compound; space group; method; absolute local spin moment on Ni including SOC [μB]
MgZrNiPt; F-43m; r2SCAN; 0.51